First-principles data

wurtzite-stannite Cu2MgSiSe4 by r2SCAN, harmonic => maximum phonon frequency (r2SCAN) 436 cm-1, lowest cell-doubling phonon frequency calculated with r²SCAN (doubled primitive cell, imaginary modes negative) 42 cm-1, upper-to-lower edge frequency ratio of the lowest phonon band gap (r2SCAN, 1 if no gap) 1.18
Ni2ZnSi2 in P-3m1, trigonal by r2SCAN, harmonic => maximum phonon frequency (r2SCAN) 431 cm-1, softest cell-doubling zone-boundary phonon in r2SCAN (imaginary frequencies given as negative) 72 cm-1, upper-to-lower edge frequency ratio of the lowest phonon band gap (r2SCAN, 1 if no gap) 1.33, C_V per unit volume at 298 K (r²SCAN, harmonic) 2.962 MJ/(m³·K)